DFT results

r²SCAN+rVV10 run on triclinic PdNF [P-1, triclinic] finished: interband imaginary permittivity ε″ at 3 eV = 5.9, interband imaginary permittivity ε″ at 5 eV = 4.0
r²SCAN run on hexagonal BaPt2In [P63/mmc, hexagonal] finished: interband imaginary permittivity ε″ at 3 eV = 7.7, interband imaginary permittivity ε″ at 5 eV = 4.6
r²SCAN run on tetragonal Sr2Ir3CuAs4 [P-4m2, tetragonal] finished: interband imaginary permittivity ε″ at 0.5 eV = 70, interband imaginary permittivity ε″ at 0.75 eV = 49, interband imaginary permittivity ε″ at 1 eV = 30, interband imaginary permittivity ε″ at 1.25 eV = 20, interband imaginary permittivity ε″ at 1.5 eV = 17, interband imaginary permittivity ε″ at 2 eV = 8.8
r²SCAN run on hexagonal Y3Mg3CuAuGa [P-6, hexagonal] finished: interband imaginary permittivity ε″ at 0.5 eV = 45, interband imaginary permittivity ε″ at 0.75 eV = 49, interband imaginary permittivity ε″ at 1 eV = 38, interband imaginary permittivity ε″ at 1.25 eV = 25, interband imaginary permittivity ε″ at 1.5 eV = 24, interband imaginary permittivity ε″ at 2 eV = 21
r²SCAN run on trigonal Au4In2AlSn3 [P3m1, trigonal] finished: interband imaginary permittivity ε″ at 3 eV = 10, interband imaginary permittivity ε″ at 5 eV = 4.2
r²SCAN run on Sr4MgAg3 [Pmm2] finished: interband imaginary permittivity ε″ at 3 eV = 2.9, interband imaginary permittivity ε″ at 5 eV = 2.4
r²SCAN run on tetragonal SrCu8As4 [I4/m, tetragonal] finished: interband imaginary permittivity ε″ at 0.5 eV = 41, interband imaginary permittivity ε″ at 0.75 eV = 14, interband imaginary permittivity ε″ at 1 eV = 11, interband imaginary permittivity ε″ at 1.25 eV = 14, interband imaginary permittivity ε″ at 1.5 eV = 15, interband imaginary permittivity ε″ at 2 eV = 13
r²SCAN run on orthorhombic Sr2PtGa3 [Pmm2, orthorhombic] finished: interband imaginary permittivity ε″ at 3 eV = 6.2, interband imaginary permittivity ε″ at 5 eV = 4.4